Simulation summary

We ran DFT-PBE on sodium cadmium antimonide (NaCdSb) (No. 62) and found that its unit-cell volume (Z = 4) is 333.0 Å³ and its volume per atom is 27.75 Å³.
When Sb4N6S (Pnnm) is calculated with DFT-PBEsol, the unit-cell volume (22 atoms) is 466.3 Å³.
When VW2Mo2 (C2/m) is calculated with DFT-r2SCAN, the unit-cell volume (10 atoms) is 152.6 Å³.
When ordered Ta0.4Nb0.6 (No. 69) is calculated with DFT-HSE06, the unit-cell volume is 359.1 Å³ and the number of atoms in the cell is 20.
We ran MACE-MPA-0 (machine-learned potential) on Ca2MnO2SSeZn (No. 156) and found that its unit-cell volume is 304.6 Å³ and its number of formula units Z is 2.
When gallium antimonide (GaSb) is calculated with PBE+SOC, the unit-cell volume is 240.4 Å³, the number of formula units Z is 4 and the volume per atom is 30.05 Å³.
When CaPt4O8 (R-3m) is calculated with DFT-PBEsol, the unit-cell volume (hexagonal axes) is 559.9 Å³ and the number of formula units Z is 3.
When elpasolite F6InK2Na is calculated with PET-OMAD-S (machine-learned potential), the unit-cell volume (Z = 4) is 635.5 Å³.
We ran PET-MAD-S 1.6 (machine-learned potential) on BaCuFSe (No. 129) and found that its unit-cell volume is 163.3 Å³ and its number of atoms in the cell is 8.
When Co3GeSi2Ti3 (No. 174) is calculated with DFT-PBEsol, the unit-cell volume is 115.1 Å³ and the number of formula units Z is 1.
When the Co-Ni-Ga compound Co2NiGa2 (No. 63) is calculated with DFT-r2SCAN, the unit-cell volume (20 atoms) is 233.4 Å³ and the volume per atom is 11.67 Å³.
We ran PBE+D3(BJ) on InGaSe3 (R3m) and found that its unit-cell volume (hexagonal axes) is 380.8 Å³, its number of formula units Z is 3 and its volume per atom is 25.39 Å³.
We ran DFT-PBE on vanadium molybdenum carbide (VMo2C3) (No. 194) and found that its unit-cell volume is 118.6 Å³ and its number of formula units Z is 2.
When bismuth niobium oxide (BiNbO4) (No. 15) is calculated with PET-MAD-S 1.6 (machine-learned potential), the unit-cell volume (Z = 4) is 316.0 Å³ and the volume per atom is 13.17 Å³.
When La2STeH2 (P-3m1) is calculated with HSE12, the unit-cell volume (Z = 1) is 121.3 Å³ and the volume per atom is 20.21 Å³.
When 1T-PtSe2 is calculated with vdW-DF-cx, the unit-cell volume is 62.45 Å³, the number of atoms in the cell is 3 and the volume per atom is 20.82 Å³.